First-principles data

Calculations on Ba1 Cl6 K1 Sc1 (P3̄1c) with r2SCAN+rVV10 yield a distance between the nearest scandium and chlorine atoms of 2.49 Å, a distance between the nearest barium and chlorine atoms of 3.07 Å and a distance between the nearest potassium and chlorine atoms of 3.10 Å.